{"compound": "Sr7Mn4O15", "space_group": "P21/c", "method": "r2SCAN+U+rVV10", "unit cell volume (52 atoms) [Å³]": 672.9}
{"compound": "Li3Y3ZrSe8", "space_group": "R-3m", "method": "r2SCAN meta-GGA", "unit cell volume (hexagonal axes, Z = 3) [Å³]": 1093}
{"compound": "BaHf5Sn3", "space_group": "P4/mmm", "method": "r2SCAN meta-GGA", "unit cell volume (Z = 1) [Å³]": 229.1}
{"compound": "In5AlN6", "space_group": "P3m1", "method": "GGA-PBE", "unit cell volume (12 atoms) [Å³]": 180.9}
{"compound": "Nb2O5", "space_group": "C2", "method": "r2SCAN meta-GGA", "unit cell volume [Å³]": 158.9, "number of formula units Z": 2, "volume per atom [Å³]": 11.35}
{"compound": "Ti2WC2Si", "space_group": "P-6m2", "method": "MS-B86bl", "unit cell volume (12 atoms) [Å³]": 143.3}
{"compound": "Sc4Au4CuAg3", "space_group": "I4mm", "method": "PET-MAD-S 1.6 (machine-learned potential)", "unit cell volume [Å³]": 434.1, "number of atoms in the cell": 24}
{"compound": "CuHg7Cd24Se32", "space_group": "P-43m", "method": "r2SCAN+rVV10", "unit cell volume (Z = 1) [Å³]": 1809, "volume per atom [Å³]": 28.26}
{"compound": "ordered Ta1.5Nb1.5In", "space_group": "I4mm", "method": "MACE-MPA-0 (machine-learned potential)", "unit cell volume [Å³]": 303.9, "number of atoms in the cell": 16}
{"compound": "Y4IrS3", "space_group": "Cmmm", "method": "SevenNet-0 (machine-learned potential)", "unit cell volume [Å³]": 355.5, "number of atoms in the cell": 16}
{"compound": "Ga2PAs", "space_group": "P3m1", "method": "GGA-PBE", "unit cell volume [Å³]": 88.92, "number of formula units Z": 1}
{"compound": "Sn2Pt2S7Se", "space_group": "Cm", "method": "r2SCAN+D3(BJ)", "unit cell volume [Å³]": 520.8, "number of formula units Z": 2}
{"compound": "C22H32N2O5", "space_group": "P1", "method": "r2SCAN+rVV10", "unit cell volume [Å³]": 521.6, "number of atoms in the cell": 61}
{"compound": "Rb2Mg2H4ClF", "space_group": "I4/mmm", "method": "GGA-PBEsol", "unit cell volume [Å³]": 315.8, "number of formula units Z": 2, "volume per atom [Å³]": 15.79}
{"compound": "Ru2CoNi2", "space_group": "C2/m", "method": "HSEsol", "remark": "doubtful: the cell isn't fully relaxed", "unit cell volume (10 atoms) [Å³]": 123.8}
{"compound": "MgCdSeTe", "space_group": "R3m", "method": "GGA-PBEsol", "unit cell volume (hexagonal axes) [Å³]": 362.9, "number of formula units Z": 3}
{"compound": "Si", "space_group": "Ia-3", "method": "r2SCAN meta-GGA", "unit cell volume [Å³]": 293.1, "number of atoms in the cell": 16}
{"compound": "Pd15Cu4Au", "space_group": "P4/mmm", "method": "r2SCAN meta-GGA", "unit cell volume [Å³]": 288.2, "number of atoms in the cell": 20}
{"compound": "Cd2HgZnS4", "space_group": "Cm", "method": "SevenNet-0 (machine-learned potential)", "unit cell volume [Å³]": 796.5, "number of formula units Z": 4}
{"compound": "RuPdGe2", "space_group": "P21", "method": "GGA-PBE", "unit cell volume [Å³]": 120.7, "number of atoms in the cell": 8}
{"compound": "Ca4Ni3O10", "space_group": "P21/c", "method": "r2SCAN meta-GGA", "unit cell volume [Å³]": 376.4, "number of atoms in the cell": 34}
{"compound": "In2GaP3", "space_group": "P3m1", "method": "GGA-PBEsol", "unit cell volume (Z = 2) [Å³]": 283.4, "volume per atom [Å³]": 23.61}
{"compound": "TiTa2B4", "space_group": "Immm", "method": "HSE06 hybrid DFT", "unit cell volume (14 atoms) [Å³]": 140.2}
{"compound": "ScMnSi", "space_group": "P4/nmm", "method": "HISS", "remark": "doubtful", "unit cell volume [Å³]": 107.0, "number of atoms in the cell": 6}